{"compound": "CaGeBi", "space_group": "Cmcm", "method": "r2SCAN+rVV10", "perceptual lightness L*": 76, "color coordinate a*": 6, "CIELAB b* (+ yellow, − blue)": 0.00, "CIE 1976 a,b chroma": 6}
{"compound": "MoNi3/ZnO(000-1) interface", "method": "r²SCAN", "interface energy [J/m2]": 2.01}
{"compound": "Pb2OsO5(OH)", "space_group": "Cm", "method": "r2SCAN shifted to the HSE06 gap", "long-wavelength limit of the optical refractive index n∞": 2.88, "high-frequency dielectric constant ε∞": 8.30, "birefringence Δn at long wavelengths": 0.589, "optical birefringence at 589 nm": 0.932, "optical absorption edge at 1 μm⁻¹ (direct transitions only) [eV]": 1.42}
{"compound": "Ti3Ni12Sb", "space_group": "P4/mmm", "method": "r²SCAN", "PDOS(EF) of titanium 3d orbitals per eV per atom of Ti": 0.30, "PDOS(EF) of nickel 3d orbitals per eV per atom of Ni": 0.33, "PDOS(EF) of antimony 5s orbitals per eV per atom of Sb": 0.009, "PDOS(EF) of antimony 5p orbitals per eV per atom of Sb": 0.86}
{"compound": "Cs3PS3", "space_group": "R3m", "method": "r²SCAN", "mean atomic volume [Å3/atom]": 34.4}
{"compound": "ordered Sn0.5Ge0.5O", "space_group": "P4/nmm", "system": "+2% uniaxial strain along [100]", "method": "HSE", "calculated band gap Eg [eV]": 1.22}
{"compound": "Y4PdAl", "space_group": "F-43m", "method": "r²SCAN", "principal EFG component Vzz at the Pd site [×10²¹ V/m²]": 14.8, "EFG asymmetry (Pd)": 0.00, "unsigned quadrupole coupling constant (QCC) of Pd [MHz]": 237, "position of the highest-frequency peak in the palladium NQR spectrum [MHz]": 71.1, "principal EFG component Vzz at the Al site [×10²¹ V/m²]": 1.44, "EFG asymmetry (Al)": 0.00}
{"compound": "Ba0.35Sr0.65WO4", "space_group": "I4_1/a", "system": "randomly substituted solid solution", "method": "HSE", "calculated Eg (with SOC) [eV]": 6.11, "calculated Eg bowing factor [eV]": 0.10}